Calculated properties

scheelite-type CaMoO4 was studied in r²SCAN+D3, where its unit cell volume (Z = 4) equals 306.5 Å³.
Within GGA-PBEsol, LiNa2BiCl6 (R3) is found to have a cell volume V (hexagonal axes, 30 atoms) of 744.1 Å³.
Within r²SCAN, YZr2Ru3 (P4/mmm) is found to have a volume of the unit cell of 108.4 Å³ and a number of atoms in the cell of 6.
Within SevenNet-0+D3(BJ) (machine-learned potential), SiSbSe3 (R-3) is found to have a unit-cell volume (hexagonal axes, Z = 6) of 752.7 Å³.
Within GGA-PBE, Zr4VSi3 (I4/mcm) is found to have a cell volume (32 atoms) of 566.1 Å³.
Al(SH)S (Pm) was studied in r²SCAN+D4, where its unit-cell volume (Z = 2) equals 156.4 Å³.
Within r²SCAN, Tl2Te3O7 (P-1) is found to have a unit-cell volume (Z = 2) of 443.3 Å³.
Ta5Nb4Pd (P4/mmm) was studied in r²SCAN+SOC, where its unit cell volume equals 176.9 Å³ and its number of formula units Z equals 1.
Within PBE+D3, half-Heusler HfCoSb (F-43m) is found to have a volume of the conventional unit cell of 216.8 Å³ and a number of formula units Z of 4.
Within HSE, TiRhCu2Ni2 (Imm2) is found to have a cell volume (12 atoms) of 146.3 Å³.
Ba2SnTcO6 (P4/mmm) was studied in HSE, where its unit cell volume equals 404.7 Å³ and its number of atoms in the cell equals 30.
Within r²SCAN, Nb2MoCu (P4/mmm) is found to have a cell volume V of 63.48 Å³ and a number of formula units Z of 1.
δ-TiH2 was studied in r²SCAN, where its conventional cell volume (Z = 4) equals 85.54 Å³.
Within PET-OMAD-S (machine-learned potential), Mg2AgLa (Fm-3m) is found to have a unit-cell volume of 378.1 Å³, a number of atoms in the cell of 16 and a volume per atom of 23.63 Å³.
HfPdCu (I4mm) was studied in HSE, where its volume of the conventional unit cell (6 atoms) equals 96.61 Å³.
Within SOGGA, NaGaTe2 (I-42d) (remark: doubtful: it relaxed to a cell whose proportions differ from the given one's by over 8%) is found to have a unit cell volume (Z = 4) of 515.7 Å³.